| compound | symmetry | case | method | transition level above valence band (+1/0) [eV] | transition level below conduction band (+1/0) [eV] | transition level above valence band (0/-1) [eV] | transition level below conduction band (0/-1) [eV] |
|---|---|---|---|---|---|---|---|
| orthorhombic BeGeN2 | Pna21, orthorhombic | C substitutional on N, site 4a: 0.09 0.63 0.39 | r2SCAN with HSE06 band edges | 0.36 | 4.66 | 1.58 | 3.44 |